Simulation summary

At the HSE06 level, Pt1 Si1 Sm1 in I4$_1$md (remark: other calculations of this phase find no net moment) shows a net magnetic moment of 5.36 μB per formula unit. At the r2SCAN level, LiLaSiH in P4/nmm shows a total magnetic moment per formula unit of 0.00 μB. At the GAM level, Co1 Fe4 Ni3 Pt4 in Imm2 (remark: another spin order may be lower) shows a total spin moment of 18.07 μB/formula unit. At the r2SCAN level, Co1 Ni1 Te2 in P$\bar{3}$m1 shows a total spin moment of 0.00 μB/formula unit. At the r2SCAN level, Ca3 Co1 Ga3 in C2/m shows a total moment μ$_{tot}$ of 0.00 μB per formula unit. At the r2SCAN+rVV10 level, 2H-cuprous aluminate shows a magnetic moment per formula unit of 0.00 μB. At the r2SCAN+rVV10 level, Ag2 Bi1 I1 O6 in R3 shows a magnetic moment per formula unit of 0.00 μB. At the r2SCAN+rVV10 level, Cs3SrPu2Br9 in P-3m1 shows a net magnetic moment of 12.0 μB/formula unit.